| formula | space group | functional | m$_{e}$* [m_0] |
|---|---|---|---|
| Hg4Zn4Se3S5 | P1 | DFT (r2SCAN) | 0.09 |
| KTlHg$_{2}$F$_{8}$ | No. 10 | DFT (r2SCAN) | 0.61 |